Computed values

Ti₅Mn₄ intermetallic (I4/mmm)
functional: r2SCAN
unit cell volume (18 atoms): 254.2 Å³

MgNiFeSnSe₄ (Pc)
functional: r2SCAN+rVV10
unit cell volume: 345.4 Å³
number of atoms in the cell: 16

ordered Cd₀.₅Mg₀.₅S (R3m)
functional: PET-MAD-S 1.6 (machine-learned potential)
volume of the unit cell (hexagonal axes, 12 atoms): 288.1 Å³

dolomite-type MgSn(BO₃)₂
functional: HSE06
unit-cell volume (hexagonal axes): 287.7 Å³
number of atoms in the cell: 30

ordered Ga₀.₈Al₀.₂As (R3m)
functional: PET-MAD-S 1.6 (machine-learned potential)
volume of the conventional unit cell (hexagonal axes): 685.1 Å³
number of atoms in the cell: 30

Ir2Au2Ga3Al3 (Pm)
functional: LDA
conventional cell volume: 161.0 Å³
number of atoms in the cell: 10
volume per atom: 16.10 Å³

ordered Ba₀.₅Ca₀.₅ (P-3m1)
functional: HSE03+SOC
unit-cell volume: 217.9 Å³
number of atoms in the cell: 4

TaP (tantalum phosphide) (I4₁md)
functional: PBEsol
volume of the unit cell: 124.0 Å³
number of formula units Z: 4
volume per atom: 15.50 Å³

KLi₂ZrP₂ (potassium lithium zirconium phosphide) (P-3m1)
functional: r2SCAN+rVV10
unit cell volume (Z = 2): 274.3 Å³

TaNiPt intermetallic (C2/m)
functional: CHGNet 0.3.0 (machine-learned potential)
conventional cell volume: 356.0 Å³
number of formula units Z: 8

NaAlSe₂S (Cm)
functional: SG4
unit-cell volume (Z = 2): 229.7 Å³
volume per atom: 22.97 Å³

ScCo2Al (Fm-3m)
functional: PBE
volume of the conventional unit cell (16 atoms): 212.5 Å³